* cubic LiCuTe (space group F4̄3m, No. 216): DFT-r2SCAN relative energy of the ZrBeSi-type form 81 meV per atom